- orthorhombic Pd8Zn2Se (space group Immm): r2SCAN permittivity at 633 nm (ε1) -4.2, permittivity at 633 nm (ε2) 22
- monoclinic Pd2Au3Sn2 (space group C2/m): r2SCAN permittivity at 633 nm (ε1) -13, permittivity at 633 nm (ε2) 16
- tetragonal AgAuIn (space group P4/nmm): r2SCAN permittivity at 633 nm (ε1) -17, permittivity at 633 nm (ε2) 9.9
- Y3RuCu2 (space group P4/mmm): r2SCAN permittivity at 633 nm (ε1) -2.0, permittivity at 633 nm (ε2) 15
- Pd4Au5 (space group Immm): r2SCAN permittivity at 633 nm (ε1) -8.3, permittivity at 633 nm (ε2) 17
- CuZnAl (space group P21/m): r2SCAN permittivity at 633 nm (ε1) -8.4, permittivity at 633 nm (ε2) 42
- La2Pt6SiB (space group I4mm): r2SCAN permittivity at 633 nm (ε1) -7.4, permittivity at 633 nm (ε2) 25
- monoclinic CaAu2Zn3 (space group C2/m): r2SCAN permittivity at 633 nm (ε1) -16, permittivity at 633 nm (ε2) 13
- tetragonal HfPd9Sn2 (space group P4/mmm): r2SCAN permittivity at 633 nm (ε1) -0.78, permittivity at 633 nm (ε2) 30
- orthorhombic ErSi2 (space group Cmcm): r2SCAN permittivity at 633 nm (ε1) 0.26, permittivity at 633 nm (ε2) 15
- orthorhombic NbRuGe (space group Pnma): r2SCAN permittivity at 633 nm (ε1) 7.0, permittivity at 633 nm (ε2) 27
- orthorhombic YCo3Si2 (space group Imma): r2SCAN permittivity at 633 nm (ε1) -0.93, permittivity at 633 nm (ε2) 18
- Mg2Ni3As (space group P63/mmc): r2SCAN permittivity at 633 nm (ε1) -0.50, permittivity at 633 nm (ε2) 16
- tetragonal Hf2MoAu (space group P4/mmm): r2SCAN permittivity at 633 nm (ε1) 3.5, permittivity at 633 nm (ε2) 17
- cubic Al5S8 (space group F-43m): r2SCAN permittivity at 633 nm (ε1) 3.8, permittivity at 633 nm (ε2) 0.22
- tetragonal Sc3Ni2In (space group P4/mmm): r2SCAN permittivity at 633 nm (ε1) 2.3, permittivity at 633 nm (ε2) 11